Calculated properties

magnesium germanium nitride (MgGeN2) (P3m1, #156) by PBE+D3(BJ) => cell volume (4 atoms) 48.19 Å³
MgCd2ZnS4 (R3m, #160) by HSE06 => cell volume (hexagonal axes) 561.1 Å³, number of formula units Z 3
EuAuP (P63/mmc, #194) by r2SCAN => cell volume (Z = 2) 132.2 Å³, volume per atom 22.03 Å³
ordered Mg0.25Zn0.75Te (P-4m2, #115) by r2SCAN => cell volume (8 atoms) 238.6 Å³, volume per atom 29.82 Å³
La2MgO4 (Pbam, #55) by HSE06 => cell volume 203.0 Å³, number of formula units Z 2
MgZnHg4Se4Te2 (Cm, #8) by PBEsol => cell volume 696.4 Å³, number of formula units Z 2
ordered PbSe0.25Te0.75 (Pmmm, #47) by MACE-MPA-0 (machine-learned potential) => cell volume (8 atoms) 273.4 Å³
Sn4S3Se4Te (P3m1, #156) by r2SCAN+D3(BJ) => cell volume 308.8 Å³, number of formula units Z 1, volume per atom 25.73 Å³